DFT results

1. cubic calcium fluorotitanate [Fm$\bar{3}$m, no. 225], (100) slab, outermost layer F, subsurface CaTiF$_{4}$, from the bulk band edges: HSE06 hybrid DFT surface ionization potential 11.1 eV
2. Lu2ZnO4 [C2/m], (311) surface, ending in 2 Lu over ZnO4, from the bulk band edges: r2SCAN meta-GGA surface ionization potential 5.3 eV